| formula | symmetry | functional | result |
|---|---|---|---|
| trigonal ordered Hg0.5Cd0.5Te | P3221, No. 154 | HSE06+D3 | magnetic moment 0.00 μ_B/atom |
| D019 Ti3In(30-31) surface | P63/mmc, No. 194 | DFT-PBEsol | γ_surf 1.92 J/m2 |